| Compound | Space group | System | Theory | Remark | Result |
|---|---|---|---|---|---|
| HgICl2 | P-1, #2 | - | r2SCAN+SOC | - | valence-band spin splitting 0.00 meV; valence-band linear Rashba/Dresselhaus spin-splitting coefficient 0.00 eV Å; conduction-band spin splitting Δ_c 0.00 meV; linear spin-splitting coefficient of the conduction band 0.00 eV Å |
| BaCa2In6O12 | P-6 | electrons | HSE06+SOC | - | S at carrier concentration 1e+18 cm⁻³ and T = 300 K -328 uV/K; S at carrier concentration 1e+19 cm⁻³ and T = 300 K -148 uV/K; S at carrier concentration 1e+20 cm⁻³ and T = 300 K -40 uV/K |
| BiGaAl2S6 | C2/c | - | r2SCAN+rVV10 | - | electron effective mass m* 0.77 mₑ |
| Mg4MnO5 | P2/c | - | r2SCAN+U | - | calculated density 4.00 g/cc |
| ZnGaAl2 | P4/mmm, #123 | - | r2SCAN | - | ρ × λ (worst axis) 5.98 ×10⁻¹⁶ Ω m² |
| Hf0.73Si0.27O2 glass | - | - | r2SCAN+rVV10 | a learned potential made the glass | phonon heat capacity C_v(100 K) in the harmonic approximation 0.129 J g⁻¹ K⁻¹; phonon heat capacity C_v(150 K) in the harmonic approximation 0.192 J g⁻¹ K⁻¹; phonon heat capacity C_v(200 K) in the harmonic approximation 0.243 J g⁻¹ K⁻¹; phonon heat capacity C_v(250 K) in the harmonic approximation 0.283 J g⁻¹ K⁻¹; phonon heat capacity C_v(300 K) in the harmonic approximation 0.313 J g⁻¹ K⁻¹; phonon heat capacity C_v(400 K) in the harmonic approximation 0.355 J g⁻¹ K⁻¹ |
| FeSb2 | Pnnm, #58 | - | r2SCAN | - | Wulff shape elongation 1.22; flatness of the minimum-surface-energy crystal shape 1.05; percentage area of the main crystallographic form in the equilibrium habit 36 %; area-weighted mean surface energy from the Wulff construction 0.83 J/m^2; ΔE_f (5 nm particle) 0.215 eV per atom |
| NiSn3(0001) surface | P6_3/m, #176 | film thickness 7.9 Å | rVV10 | doubtful: it includes the strain energy of another functional's geometry | surface energy σ 0.67 J/m^2 |
| Ba2Pd6ZnSn | C2/m, #12 | - | r2SCAN | - | Ba 5p PDOS per atom integrated over occupied states 6.0; band center ε_5p − E_F of occupied Ba states -13.46 eV; Pd 4d PDOS per atom integrated over occupied states 9.5; band center ε_4d − E_F of occupied Pd states -2.59 eV; Zn 3d PDOS per atom integrated over occupied states 10; band center ε_3d − E_F of occupied Zn states -7.07 eV |
| GdRh2B2C | I4/mmm, #139 | - | r2SCAN | - | Fermi-level density of states 0.33 per eV per atom |
| Na3AuS2 | R-3c, #167 | - | r2SCAN | - | maximum polar-mode LO frequency ω_LO 380 cm^-1 |
| Sr2Eu(AsO4)2 | R-3m, #166 | - | r2SCAN | - | magnetisation μ_0M 0.45 T; spin polarisation P(E_F) 85 % |
| BiScO4 | Cmmm, #65 | electrons | r2SCAN+SOC | The undoped crystal's own electrons and holes change the coefficient by 10 μV/K or more up to 10¹⁸ per cm³ at 900 K, and the second set's often at heavier doping and lower temperature too. Those values hang on the gap, and on giving electrons and holes the same relaxation time. r2SCAN usually makes a gap too narrow. HSE06 gives these bands a gap of 1.80 eV | S at carrier concentration 1e+18 cm⁻³ and T = 900 K -424 uV/K; S at carrier concentration 1e+19 cm⁻³ and T = 900 K -286 uV/K; S at carrier concentration 1e+20 cm⁻³ and T = 900 K -126 uV/K |
| N2Se3O | Cc, #9 | - | r2SCAN+rVV10 | - | theoretical minimum direct band gap 1.826 eV |
| Rh2ZnMg | P4/mmm | - | MACE-MPA-0 (machine-learned potential) | without LO-TO splitting | maximum zone-center phonon frequency (no LO-TO splitting) 275 cm^-1 |
| monoclinic HfO2 | - | Mg(Hf)-S(O) pair | HSE06 | Mg_Hf–S_O(+6) may not be converged | total magnetic moment in charge state +6 0 Bohr magnetons |
| LaZnSbO | P4/nmm | - | r2SCAN | - | % change in a per 1% change in cell volume 0.24; per cent change in c-axis length for a unit-cell volume change of 1 per cent 0.53 |
| HfTi3(20-21) surface | P6_3/mmc, #194 | - | r2SCAN | - | surface energy σ 2.07 J/m^2 |
| BaMg5Bi4 | P-3m1, #164 | - | r2SCAN+rVV10 | - | hole effective mass m_h* in the (001) plane 0.85 mₑ; hole effective mass along c 0.14 mₑ |
| K2Ge(OH)6 | R-3, #148 | - | r2SCAN+rVV10 | - | formation enthalpy -1.49 eV per atom |
| tetragonal BiOCl | P4/nmm | interstitial O | r2SCAN+rVV10 with HSE06 band edges | - | E(+2/+1) - E_VBM 0.02 eV; E_CBM - E(+2/+1) 3.56 eV; E(+1/0) - E_VBM 0.69 eV; E_CBM - E(+1/0) 2.89 eV; E(0/−2) - E_VBM 2.60 eV; E_CBM - E(0/−2) 0.98 eV |
| C7H8BrNO2S | P2_1/c, #14 | - | r2SCAN+rVV10 shifted to the HSE06 gap | - | n(589 nm) at 23° from c 1.64; refractive index at 589 nm for light polarized along b 1.81; real part of the refractive index at 589 nm with the electric field 30° off the a axis 1.92 |
| HfPdIn2 | P4/mmm, #123 | - | PBEsol | - | average DOS within approximately ±0.4 eV of the Fermi level 0.417 states/eV per atom |
| BaAu2 | P6/mmm, #191 | - | PET-OMat-S (machine-learned potential) | - | modulus of rigidity (Hill average) 15.45 GPa; Hill-averaged Young's modulus 41.49 GPa; stiffness matrix element C11 80.32 GPa; stiffness matrix element C12 58.56 GPa; stiffness matrix element C13 24.39 GPa; stiffness matrix element C33 49.93 GPa |